DFT results

* Cu₆AlGe (P6̄m2): PBEsol ΔEf -0.10 eV per atom
* beta-ReCl4 (P2/c): r²SCAN+rVV10 Re phonon band center 143 cm⁻¹, Cl phonon band center 208 cm⁻¹
* Na(NH₃)₂NH₂ (C222₁): r²SCAN+rVV10 hole effective mass along the b axis 2.2 m_e, hole effective mass along the c axis 13 m_e, hole effective mass along [100] 14 m_e
* rhombohedral sodium niobate (R3c), evaluated at temperature T = 600 K: r2SCAN cubic force at classical thermal amplitudes (% of harmonic) 22, percentage contribution of four-phonon processes to the scattering of heat-carrying phonons 20, percentage contribution of tunneling to thermal conductivity 38
* PdCuAu (Cmcm): r2SCAN electric field gradient Vzz at Pd -2.29 ×10²¹ V/m², Pd-site field-gradient asymmetry parameter 0.15, absolute value of the nuclear quadrupole coupling constant of palladium 36.6 MHz, highest NQR transition frequency for Pd 10.9 MHz, electric field gradient Vzz at Cu 1.42 ×10²¹ V/m², Cu-site field-gradient asymmetry parameter 0.65
* La₃Pt₈Ag (R3m): r2SCAN unscreened intraband plasma energy 3.45 eV, lowest unscreened intraband plasma energy over electric-field directions 3.38 eV, solar absorptance at zero transmittance 43 %, T_vis of a 10 nm film 22 %, spectral width of the indefinite-permittivity range 0.00 eV, average imaginary part of the interband relative permittivity (800–2500 nm) 37
* Y₂Ir₅Ga₄ (Fmmm): r2SCAN average atomic basin volume of yttrium from Bader analysis 15.7 Å^3, average atomic basin volume of iridium from Bader analysis 22.6 Å^3, average atomic basin volume of gallium from Bader analysis 13.4 Å^3
* NdPSe₄ (P1̄): r²SCAN+rVV10 shifted to the HSE06 gap static refractive index n(0) 2.53, high-frequency relative permittivity 6.41, index of refraction n for 589 nm light 2.75, static electronic birefringence 0.177, birefringence at 589 nm 0.225, threshold energy for direct absorption of 1 per micrometer 2.48 eV
* orthorhombic BaSiO₃ (001) on an orthorhombic InGaN₂ (110) [wurtzite (10-10)] substrate: r²SCAN+rVV10 work per unit area to separate the interface into two free surfaces 1.47 J m-2, closest atomic contact across the interface 1.98 Å, interfacial dipole -1.91 eV
* Ba2SrZn9 (R-3m): r2SCAN mass density 5.88 g cm⁻³
* Pt₄Ag₇ (Cm): PBEsol total magnetic moment per atom 0.00 μB per atom
* tetragonal copper nitroprusside (CuFe(NO)(CN)₅): r2SCAN separation of the two highest valence bands in the VBM spin channel 0.26 eV
* ordered CdS₀.₅Se₀.₅, free-standing 2D crystal: LDA wavenumber of the lowest-lying optical phonon at the Brillouin zone centre (negative if imaginary) 53.61 cm⁻¹
* BiCu₂O₄ (I4₁/a), (110) surface plane, terminated by O over 2 Cu, from the bulk band edges: r2SCAN surface electron affinity χ 5.53 eV
* Al₂IrO₆ (P321): r2SCAN max. atomic moment 1.04 μB, magnetisation μ0M 0.00 T, energy advantage of parallel spin alignment over the best alternative arrangement -84 meV per magnetic atom
* thallium phosphide (P2₁2₁2₁): r²SCAN+rVV10 ΔEf 0.05 eV per atom
* Co₃CuAl₂ (P4mm): HSE06 total magnetic moment per atom 0.77 μB per atom
* Rb₂SrZrSe₄ (P2/m): r²SCAN+rVV10 electron DOS effective mass 1.1 m_e, conduction-band effective DOS at 300 K 2.9e+19 cm^-3, energy separation to the next conduction band 1.02 eV, effective hole mass 0.60 m_e, density-of-states mass md* for holes 0.78 m_e, valence band effective density of states Nv at 300 K 1.7e+19 cm^-3
* SrCu₅As₃ (Cmcm): r2SCAN plasma energy ħω_p 3.46 eV, root mean square (RMS) electron velocity on the Fermi surface 4.72 ×10⁵ m/s, ρλ 20.7 ×10⁻¹⁶ Ω m², lowest plasma frequency ωp 2.25 eV, largest principal plasma frequency 4.41 eV, product of bulk resistivity and mean free path (ρ0λ) along the optimal axis 13.1 ×10⁻¹⁶ Ω m²
* V3Sn on BeTe(001): r2SCAN interfacial energy per unit area (γ_int) 1.08 J m-2
* CuZn₄(TeO₃)₄Cl₂ (P1̄): r2SCAN electron effective mass at 3° from the a axis 13 m_e
* SrThCl6 (R-3): PBEsol wavenumber of the lowest-lying optical phonon at the Brillouin zone centre (negative if imaginary) 48.02 cm⁻¹, mean high-frequency relative permittivity 2.951, n_avg (long-wavelength limit, mean over directions) 1.718, Δn (ne − no) 0.012
* α-lithium amide: r2SCAN stiffness matrix element C16 0.1 GPa
* K₃Ni₂SbO₆ (P6₃22): r²SCAN+U total magnetic moment per atom 0.00 μB per atom